DFT results

| Formula | Space group | Theory | Cell volume (10 atoms) [Å³] |
|---|---|---|---|
| Ti5MnRh4 | P4/mmm | PET-OMat-S (machine-learned potential) | 145.9 |